spinel Yb₂MnS₄ by HSE06 -> calculated energy band gap 1.73 eV
Ba1 Ga1 O7 Y1 Zn3 (P6₃mc) by HSE06 -> calculated energy band gap 4.02 eV
Sr3AgGa3 (C2/m) by r²SCAN -> calculated energy band gap 0.00 eV
Co1 In1 Mg1 Zr1 (F-43m) by r²SCAN -> calculated energy band gap 0.49 eV